Task: estimate the r²SCAN with hybrid band edges result for an amorphous Sn0.1Ti0.9O2 gate dielectric on 3C-SiC (remark: a learned potential made the glass; this method failed its lab check).
Answer: electron barrier from 3C-SiC into Sn0.1Ti0.9O2 0.736 eV and hole barrier from 3C-SiC into Sn0.1Ti0.9O2 1.734 eV

Task: estimate the r²SCAN result for Nb4GeB2As in P-6m2.
Answer: reflectivity for light of wavelength 450 nm 45 %, reflectivity for light of wavelength 550 nm 46 %, reflectivity for light of wavelength 633 nm 51 % and reflectivity for light of wavelength 650 nm 52 %

Q: What does r²SCAN give for Sr2MgZn3In4 in P-4m2?
A: The DOS at the Fermi level is 0.40 per eV per atom.

Q: What does LDA give for C2H18CdN2O12S2 in P-1 (P = 1 GPa)?
A: The calculated direct gap E_g,dir is 4.991 eV.

Q: What does LDA give for NaAuSe in Cmcm (remark: doubtful: it relaxed to a cell whose proportions differ from the given one's by over 8%)?
A: The electron band mass is 0.27 m_0.

Task: estimate the r²SCAN+D4+SOC result for SrCaAg2 in Pmma.
Answer: DOS near E_F (about ±0.4 eV) 0.544 states/eV per atom

Q: What does r²SCAN give for Sc5Ge2Bi2 in Cmce?
A: The bulk modulus B is 73 GPa.

Task: estimate the r²SCAN+rVV10 result for AuGaTe2 in Pna2_1.
Answer: Au 5d orbital occupancy per atom 9.7, occupied Au 5d band centre relative to E_F -4.09 eV, Ga 4s orbital occupancy per atom 1.2, occupied Ga 4s band centre relative to E_F -7.59 eV, Ga 4p orbital occupancy per atom 1.9 and Te 5s orbital occupancy per atom 1.7

Q: What does r²SCAN give for the (112) surface of Rh2CoSb in I4/mmm (ending in Rh2CoSb over Rh2CoSb)?
A: The vertical relaxation of surface rhodium (negative towards the centre of the slab) is -0.15 Å, the vertical relaxation of surface antimony (negative towards the centre of the slab) is 0.15 Å and the vertical relaxation of surface cobalt (negative towards the centre of the slab) is 0.01 Å.

Q: What does r²SCAN give for Pd2CuGa in I4/mmm?
A: The bulk modulus B is 175 GPa.

Q: What does r²SCAN give for TiGa2Al in I-4m2?
A: The real part ε_1 of the complex permittivity for 633 nm light is 15 and the imaginary part of the relative permittivity at 633 nm is 20.

Q: What does r²SCAN give for Ni2PtAl in I-4m2?
A: The ρλ along the worst axis is 10.3 ×10⁻¹⁶ Ω m² and the current spin polarisation P is 50 %.